First-principles data

When tetragonal La5Pd2Sn in I4/mcm is calculated with r²SCAN, the energy above hull is 16 meV/atom, the cohesive energy is 4.58 eV/atom, the states at Fermi level is 0.91 per eV per atom, the unenhanced Sommerfeld coefficient is 17.28 mJ/(mol K²), the density is 7.11 g/cm³ and the formation energy with spin-orbit coupling is -0.696 eV/atom.
We ran r²SCAN on tetragonal Pt4Cu3Zn in I4/mmm and found that its energy above hull is 8 meV/atom, its cohesive energy is 4.78 eV/atom, its states at Fermi level is 0.38 per eV per atom, its unenhanced Sommerfeld coefficient is 7.20 mJ/(mol K²), its density is 15.79 g/cm³ and its formation energy with spin-orbit coupling is -0.272 eV/atom.